formula & symmetry & functional & result \\
\hline
TaHf3C2As2 & P3m1, #156 & r2SCAN meta-GGA & cell volume (Z = 1) 122.6 Å³ \\
Ge3Ga3Sb3SeS2 & P31m, #157 & r2SCAN+D3(BJ) & cell volume (12 atoms) 315.5 Å³ \\